First-principles data

Within r²SCAN, CdMgRb4Sn2 in C2/m, no. 12 is found to have a conventional cell volume of 680.2 Å³ and a number of atoms in the cell of 16. Within rev-vdW-DF2, ITaTe4 in P-1, no. 2 is found to have a conventional cell volume of 387.3 Å³, a number of formula units Z of 2 and a volume per atom of 32.28 Å³. TaMoS3Se in Pmc21 was studied in rev-vdW-DF2, where its conventional cell volume (12 atoms) equals 232.0 Å³. CdHg2La in Fm-3m, no. 225 was studied in r²SCAN, where its conventional cell volume (16 atoms) equals 403.8 Å³. Sc4Zr in I4/m, no. 87 was studied in SevenNet-l3i5 (machine-learned potential), where its conventional cell volume equals 240.5 Å³ and its number of atoms in the cell equals 10. In5Sn4Sr2 in C2/m, no. 12 was studied in r²SCAN, where its conventional cell volume (22 atoms) equals 648.1 Å³. BrClCr2Se2 in Pmm2, no. 25 was studied in r²SCAN+rVV10, where its conventional cell volume equals 134.9 Å³, its number of formula units Z equals 1 and its volume per atom equals 22.48 Å³. ScTiAg8 in P4/m was studied in optB88-vdW, where its conventional cell volume equals 175.2 Å³, its number of atoms in the cell equals 10 and its volume per atom equals 17.52 Å³. Within SevenNet-0 (machine-learned potential), HfO6Sr2Zr in P4/mmm, no. 123 is found to have a conventional cell volume (10 atoms) of 145.0 Å³. La2NaO4Rb in P-6m2, no. 187 was studied in MACE-MPA-0 (machine-learned potential), where its conventional cell volume equals 148.5 Å³ and its number of atoms in the cell equals 8. AsNb4P3 in Cm, no. 8 was studied in GGA-PBE, where its conventional cell volume (16 atoms) equals 262.2 Å³ and its volume per atom equals 16.39 Å³. Within SG4, MgSe2Zn in Pmn21, no. 31 is found to have a conventional cell volume of 193.3 Å³ and a number of atoms in the cell of 8. Within GGA-PBEsol, AlNTi2 in P63/mmc, no. 194 is found to have a conventional cell volume (Z = 2) of 102.9 Å³ and a volume per atom of 12.87 Å³. CrMoP8 in C2, no. 5 was studied in PET-OMat-S (machine-learned potential), where its conventional cell volume equals 313.0 Å³ and its number of formula units Z equals 2. As3Cu2KLa2 in R3m, no. 160 was studied in r²SCAN, where its conventional cell volume (hexagonal axes) equals 1197 Å³ and its number of formula units Z equals 6. Sc2Se2Te in R-3m was studied in rVV10, where its conventional cell volume (hexagonal axes, 15 atoms) equals 403.6 Å³ and its volume per atom equals 26.90 Å³. BiCsSe3Sn in P3m1, no. 156 was studied in r²SCAN+rVV10, where its conventional cell volume equals 188.8 Å³ and its number of formula units Z equals 1. Within r²SCAN, B3C20Na3 in Pm-3n, no. 223 is found to have a conventional cell volume (Z = 2) of 337.5 Å³. Within r²SCAN+U, strontium cobalt vanadate in I41cd, no. 110 is found to have a conventional cell volume (104 atoms) of 1270 Å³. Within r²SCAN, In4Na in I4/mmm, no. 139 is found to have a conventional cell volume of 285.2 Å³ and a number of atoms in the cell of 10. ClF6K in R-3, no. 148 was studied in GGA-PBEsol (remark: doubtful: two programs disagree under PBEsol), where its conventional cell volume (hexagonal axes) equals 354.0 Å³ and its number of formula units Z equals 3. MnNi3S4 in P-43m was studied in GGA-PBEsol, where its conventional cell volume equals 130.0 Å³ and its number of atoms in the cell equals 8. Li5PTe in P4/mmm was studied in HSE, where its conventional cell volume (7 atoms) equals 118.2 Å³ and its volume per atom equals 16.89 Å³. CdS2Zn in P3m1, no. 156 was studied in vdW-DF-C09, where its conventional cell volume equals 267.8 Å³ and its number of atoms in the cell equals 12. Within SevenNet-l3i5 (machine-learned potential), Mg3O8Sb2 in R-3m, no. 166 is found to have a conventional cell volume (hexagonal axes) of 480.6 Å³ and a number of formula units Z of 3. VNbO4 in P-421m was studied in GGA-PBEsol, where its conventional cell volume (Z = 2) equals 129.0 Å³. Ca2LiN4Tc in Pmn21, no. 31 was studied in r²SCAN, where its conventional cell volume equals 245.6 Å³ and its number of formula units Z equals 2. Within r²SCAN, TiPN3 in Amm2 is found to have a conventional cell volume (10 atoms) of 127.4 Å³. O4SiSn in Pmn21, no. 31 was studied in SevenNet-0 (machine-learned potential), where its conventional cell volume (12 atoms) equals 122.7 Å³ and its volume per atom equals 10.22 Å³. N6TaW5 in P3m1, no. 156 was studied in PET-OMat-S (machine-learned potential), where its conventional cell volume (12 atoms) equals 145.2 Å³ and its volume per atom equals 12.10 Å³. Within GGA-PBEsol, C2MoN4Ta4W in Cm, no. 8 is found to have a conventional cell volume of 267.3 Å³ and a number of atoms in the cell of 24. Zn2Hg2SeTe3 in Pmm2 was studied in Stillinger-Weber (force field), where its conventional cell volume (8 atoms) equals 235.3 Å³.